DFT results

Compound & Symmetry & Method & Average interlayer spacing [angstrom] \\
\hline
TiSnS4 & P2/m & PBE+D3(BJ) & 5.571 \\
Ta2PdS6 & C2/m & rev-vdW-DF2 & 5.829 \\